r²SCAN run on rutile SnO2, (110) in-plane biaxial strain of -1% finished: lowest optical phonon frequency at Γ (imaginary shown as negative) = 103.8 cm-1, lattice thermal conductivity (κxx + κyy + κzz)/3 at 300 K = 49.21 W/m·K, phonon thermal conductivity κph in the plane normal to c at 300 K = 41.17 W/m·K, phonon thermal conductivity along the c-axis at 300 K = 65.27 W/m·K, isotopically pure lattice thermal conductivity κ_pure at 300 K, averaged over x, y and z = 52.36 W/m·K; vs expt.: unstrained SnO2 (P42/mnm): thermal conductivity = 30.3 W/(m K) (ceramic, 311 K, 98% SnO2, bulk density 6.62 g/cm3); unstrained SnO2 (rutile, P42/mnm): thermal conductivity = 55 W/(m K) (in the basal plane); unstrained SnO2 (tetragonal, P42/mnm): thermal conductivity = 51.4 W/(m K) (single crystal, along c, 298 K, laser flash)
r²SCAN run on Mg7Pd2Zn intermetallic [P3m1, No. 156] (remark: metallic, and in good metals electrons carry most of the heat) finished: bulk/shear modulus ratio = 2.42, longitudinal acoustic velocity = 4.81 km s⁻¹, transverse sound velocity = 2.48 km s⁻¹, Debye sound velocity vD = 2.78 km s⁻¹, T_Debye = 305 K, minimum lattice thermal conductivity = 0.74 W/m·K